Calculations on a neutral oxygen vacancy defect (VO) in Ruddlesden-Popper Sr2MnO4 with r2SCAN+U yield a M_tot(with vacancy) − M_tot(pristine) of 0.00 Bohr magnetons.